Calculated properties

Q: What does GGA-PBE give for AcSe (actinium selenide) in #225?
A: The crystal density is 8.06 g cm⁻³, the decomposition energy (negative if stable) is -139 meV/atom, the cohesion energy is 5.02 eV/atom and the D(EF) is 0.62 per eV per atom.

Task: estimate the r²SCAN+rVV10 result for the Cs-Pt-Bi compound Cs2PtBi2 in #63.
Answer: crystal density 7.35 g cm⁻³, decomposition energy (negative if stable) -22 meV/atom and cohesion energy 3.04 eV/atom

Task: estimate the r²SCAN result for Ba3Lu2O6 (barium lutetium oxide) in #59.
Answer: crystal density 7.19 g cm⁻³, decomposition energy (negative if stable) 52 meV/atom and cohesion energy 6.13 eV/atom

Task: estimate the r²SCAN result for Mg2MnPBr3 in #156.
Answer: crystal density 3.63 g cm⁻³, decomposition energy (negative if stable) 10 meV/atom and cohesion energy 3.33 eV/atom

In the lab, MgSiO2(OH)2 (phase H, Pnnm) shows a density of 3.47 g/cm³.
Q: What does r²SCAN+D3 give for MgSiO2(OH)2 in #6?
A: The crystal density is 3.45 g cm⁻³.

Q: What does r²SCAN give for the K-Sc-Pb compound K2ScPb6 in #164?
A: The crystal density is 7.67 g cm⁻³, the decomposition energy (negative if stable) is 121 meV/atom, the cohesion energy is 2.71 eV/atom and the D(EF) is 0.62 per eV per atom.

Task: estimate the r²SCAN result for GdBiCo2O6 (gadolinium bismuth cobalt oxide) in #26.
Answer: crystal density 8.95 g cm⁻³, decomposition energy (negative if stable) 47 meV/atom and cohesion energy 5.16 eV/atom

Task: estimate the r²SCAN result for Li2Lu2FeO5 (lithium lutetium iron oxide) in #11.
Answer: crystal density 7.45 g cm⁻³, decomposition energy (negative if stable) 99 meV/atom and cohesion energy 5.82 eV/atom

Q: What does GGA-PBEsol give for TbInTa2O8 (terbium indium tantalum oxide) in #3?
A: The crystal density is 8.54 g cm⁻³.

Experimentally, PbAl2O4 (P21) has a density of 5640 kg/m³.
Task: estimate the GGA-PBE result for PbAl2O4 (lead aluminum oxide) in #82.
Answer: crystal density 5.02 g cm⁻³, decomposition energy (negative if stable) 58 meV/atom and cohesion energy 5.60 eV/atom

Experiment gives Nd2PdO4 (I4/mmm) a density of 7.654 g/cm³ (X-ray density, X-ray powder diffraction).
Task: estimate the r²SCAN result for Nd2PdO4 (neodymium palladium oxide) in #139.
Answer: crystal density 7.68 g cm⁻³, decomposition energy (negative if stable) 55 meV/atom and D(EF) 0.34 per eV per atom

Experiment gives LiMn2O4 (spinel, Fd-3m) a density of 4.2 g/cm³.
Q: What does r²SCAN+U give for LiMn2O4 (lithium manganese oxide) in #26?
A: The crystal density is 4.41 g cm⁻³ and the decomposition energy (negative if stable) is 38 meV/atom.

Task: estimate the GGA-PBEsol result for Li2Cu2H (lithium copper hydride) in #166.
Answer: crystal density 4.73 g cm⁻³ and D(EF) 0.19 per eV per atom

In the lab, HfNiSn (AgAsMg type, F-43m) shows a density of 10.5 g/cm³ (powder, X-ray density).
Q: What does r²SCAN give for the Hf-Ni-Sn compound HfNiSn in #186 (no spin)?
A: The crystal density is 10.88 g cm⁻³, the cohesion energy is 5.32 eV/atom and the D(EF) is 0.16 per eV per atom.

Q: What does r²SCAN give for NaFeS2 (sodium iron sulfide) in #33?
A: The crystal density is 2.58 g cm⁻³, the decomposition energy (negative if stable) is -2 meV/atom and the cohesion energy is 3.82 eV/atom.

Task: estimate the r²SCAN result for LiPd2GaO6 (lithium palladium gallium oxide) in #15.
Answer: crystal density 5.43 g cm⁻³ and cohesion energy 4.11 eV/atom